Simulation summary

When Ni5CoBr12 (C2/m) is calculated with r2SCAN+U+rVV10, the electron effective mass along a is 3.3 mₑ and the effective electron mass in the b direction is 3.3 mₑ.

We ran r2SCAN+rVV10 on SbH<sub>4</sub>PO<sub>4</sub>F<sub>6</sub> (C2/c) and found that its electron effective mass perpendicular to the bc plane is 0.87 mₑ, its effective electron mass in the b direction is 0.92 mₑ and its conduction-band effective mass along c is 1.0 mₑ.

When NpAm<sub>6</sub>O<sub>12</sub> (R-3) is calculated with r2SCAN, the electron eff. mass (ab plane) is 2.9 mₑ and the conduction-band effective mass along c is 2.9 mₑ.

We ran r2SCAN+U on Cu<sub>2</sub>CoGaO<sub>4</sub> (P-3m1) and found that its electron eff. mass (ab plane) is 1.2 mₑ and its conduction-band effective mass along c is 4.0 mₑ.

When LiSr<sub>2</sub>CuAs<sub>2</sub> (P-6m2) is calculated with r2SCAN, the electron eff. mass (ab plane) is 0.41 mₑ and the conduction-band effective mass along c is 2.9 mₑ.

We ran r2SCAN+U on CrTiVO<sub>6</sub> (P4<sub>2</sub>nm) and found that its electron eff. mass (ab plane) is 2.1 mₑ and its conduction-band effective mass along c is 1.5 mₑ.

When Ba3VO5 (I4/mcm) is calculated with r2SCAN+U, the electron eff. mass (ab plane) is 5.4 mₑ and the conduction-band effective mass along c is 8.5 mₑ.

When RaSiN2 (Cmce) is calculated with r2SCAN, the effective electron mass in the b direction is 0.21 mₑ, the conduction-band effective mass along c is 0.39 mₑ and the electron effective mass along a is 0.41 mₑ.

When Ra<sub>2</sub>ThO<sub>4</sub> (Pbam) is calculated with r2SCAN, the conduction-band effective mass along c is 0.36 mₑ, the effective electron mass in the b direction is 0.57 mₑ and the electron effective mass along a is 0.69 mₑ.

We ran r2SCAN on CuCrHfS<sub>4</sub> (Imma) and found that its effective electron mass in the b direction is 0.25 mₑ, its electron effective mass along a is 0.35 mₑ and its conduction-band effective mass along c is 0.74 mₑ.

We ran r2SCAN+U on Co<sub>2</sub>(AsO<sub>4</sub>)(OH) (Pnnm) and found that its effective electron mass in the b direction is 0.44 mₑ, its electron effective mass along a is 0.46 mₑ and its conduction-band effective mass along c is 0.47 mₑ.